Simulation summary

crystal	symmetry	case	theory	remark	result	experiment
YTiNi$_{2}$	P4/mmm	-	DFT (r2SCAN)	-	resistivity times mean free path along worst axis 26.9 ×10⁻¹⁶ Ω m²	-
PbSnTeSe	Cm	-	r2SCAN+rVV10	-	volume 30.9 Å³/atom	-
VBr$_{3}$	P-1	-	hybrid DFT (HSE06)	-	electronic permittivity 4.32; refractive index 2.08; birefringence 0.263; reflectance below the gap 0.123; electronic polarisability 13.8 Å³ per formula unit	-
PbGe$_{2}$SeTe$_{2}$	Immm	-	DFT (PBEsol)	-	formation energy -0.20 eV/atom	-
CaBe$_{2}$As$_{2}$	P-3m1	-	DFT (PBEsol)	-	volume 17.2 Å³/atom	-
Ca$_{2}$RhVO$_{6}$	P2$_{1}$/c	-	DFT (r2SCAN)	-	shear modulus 89.1 GPa; Young's modulus 232 GPa; Poisson ratio 0.30; density 5.03 g/cm³; hydrostatic bulk modulus 196 GPa; universal anisotropy index 0.35	-
C$_{13}$H$_{11}$Cl$_{2}$N$_{3}$O$_{3}$	P2$_{1}$	-	r2SCAN+rVV10	-	electron mass (along a) 3.0 m_e; electron mass (normal to the ab plane) 31 m_e	-
Ba$_{2}$GeBiAs	P2$_{1}$/m	-	r2SCAN+rVV10	-	mean Bader basin volume (Ba) 30.8 Å³; mean Bader basin volume (Ge) 27.3 Å³; mean Bader basin volume (Bi) 52.7 Å³; mean Bader basin volume (As) 39.7 Å³	-
Ba2Mn2S5	C2/m	-	DFT (r2SCAN)	-	shear modulus 25.6 GPa; Young's modulus 65.3 GPa; Poisson ratio 0.27; density 4.12 g/cm³; hydrostatic bulk modulus 47.4 GPa; universal anisotropy index 0.34	-
MgTiTeO$_{6}$	P-31c	free carriers (electrons)	r2SCAN + spin-orbit coupling	-	highest power factor over relaxation time (300 K) 5.6 ×10¹⁰ W/(m K² s); highest power factor over relaxation time (600 K) 15 ×10¹⁰ W/(m K² s); highest power factor over relaxation time (900 K) 19 ×10¹⁰ W/(m K² s)	-
CoV2F9	C2	-	hybrid DFT (HSE06)	-	calculated gap of one spin 3.77 eV	-
YbPt	Pm-3m	+2.4% biaxial (111) strain at constant perpendicular cell length	DFT (r2SCAN)	doubtful: the average over energy may be far from the value at the Fermi level itself, and can even change the other way	density of states within about 0.2 eV of the Fermi level 10.23 states/eV per atom	-
Pt2Cu2AsPS4	Cm	-	DFT (PBEsol)	-	volume 16.7 Å³/atom	-
Ba$_{2}$Pt$_{4}$Ge$_{3}$Bi	P-4m2	-	DFT (r2SCAN)	-	interband ε2 (3 eV) 8.1; interband ε2 (5 eV) 7.8	-
Ta5Nb2MoC8	C2/m	neutral B interstitial, 32-atom cell, from the pure elements	r2SCAN+SOC	doubtful: it includes the strain energy of another functional's geometry	formation energy 2.93 eV	-
Cs3VO4	Pnma	N on O's site	the study of a defect in HSE06 (on r2SCAN's structures)	-	defect's donor level by HSE06, below the conduction-band bottom 3.98 eV; defect's acceptor level by HSE06, above the valence-band top 2.60 eV; defect's deepest level by HSE06, from the nearer band edge 2.60 eV	-
Sc$_{6}$Pt$_{5}$Ga	P2/m	-	DFT (r2SCAN)	-	unscreened plasma energy of free electrons 4.90 eV; least unscreened plasma energy over polarisations 4.52 eV; lowest plasmon 12.88 eV; plasmonic quality −ε1/ε2 at 633 nm 0.66; sunlight absorbed by an opaque piece 39 %; daylight through a 10 nm film 51 %	-
ZnO	R-3	-	hybrid DFT (HSE06)	-	calculated band gap 2.58 eV	ZnO (P63mc): band gap 3.34 eV
Ta$_{3}$Co$_{4}$Rh	Cmmm	-	hybrid DFT (HSE06)	-	density of states within about 0.4 eV of the Fermi level 0.446 states/eV per atom; highest zone-centre vibration of the computed cell 272.5 cm⁻¹	-
PdAgSn$_{2}$	P-3m1	-	DFT (r2SCAN)	-	elastic constant (C11) 105 GPa; elastic constant (C12) 85.1 GPa; elastic constant (C13) 61.2 GPa; elastic constant (C33) 140 GPa; elastic constant (C44) 43.5 GPa; elastic constant (C14) 5.1 GPa	-
ordered Mg$_{0.2}$Zn$_{0.8}$Se$_{0.6}$Te$_{0.4}$	R3m	(0001) plane strained biaxially by +1%	DFT (r2SCAN)	-	volume 26.2 Å³/atom	-
Rb$_{2}$PtH$_{4}$	P4$_{2}$/mnm	free carriers (electrons)	r2SCAN + spin-orbit coupling	-	Seebeck coefficient at 900 K (doping 1e+18 per cm³) -757 μV/K; Seebeck coefficient at 900 K (doping 1e+19 per cm³) -559 μV/K; Seebeck coefficient at 900 K (doping 1e+20 per cm³) -362 μV/K; Seebeck coefficient at 900 K (doping 1e+21 per cm³) -170 μV/K	-
TmN (100) grown on CaPdF$_{6}$ (12-32)	-	-	r2SCAN+rVV10	-	work of separation 2.12 J/m²; shortest distance across 2.12 Å; interface dipole -2.99 eV	-
Ba13Sn8Si6As22	I-42m	-	r2SCAN+rVV10 shifted to the HSE06 gap	-	calculated onset above band gap 0.24 eV; onset of direct absorption at 10 per μm 2.06 eV; direct absorption at 589 nm 12 per μm; efficiency of an ideal solar cell 0.5 μm thick by direct absorption 25.9 %	-
BaLaSi4N7	P63mc	-	DFT (r2SCAN)	-	isochoric specific heat at 298 K 0.431 J/(g K)	-
FeNiSb4	P2/m	-	DFT (r2SCAN)	-	mean energy of a set of vacancies 1.80 eV	-
Fr$_{2}$CoF$_{5}$	Pmmm	-	hybrid DFT (HSE06)	-	calculated band gap 4.07 eV	-
In5P2AsSb2	R3m	-	DFT (r2SCAN)	-	lowest optical phonon at the zone centre (negative if imaginary) 28.37 cm⁻¹	-
Y$_{2}$Cr$_{2}$Si$_{2}$C	C2/m	-	DFT (r2SCAN)	-	calculated band gap 0.00 eV	-
NdRbTe2	No. 166	-	r2SCAN+rVV10	4f levels left out	gap slope with pressure -79.8 meV/GPa; calculated gap slope with log volume 2.39 eV; calculated least direct gap slope with log volume 2.23 eV; hydrostatic bulk modulus 29.9 GPa	-
ordered In$_{0.25}$Ga$_{0.75}$P	P3m1	-	rev-vdW-DF2	-	formation energy -0.32 eV/atom	-
Ti$_{3}$Nb$_{3}$Au$_{2}$	R32	-	DFT (r2SCAN)	-	volume 17.1 Å³/atom	-